Calculated properties

With DFT-r2SCAN, we obtain for LiAu$_{3}$Ga in No. 11 a cell volume V of 169.3 Å³ and a number of formula units Z of 2.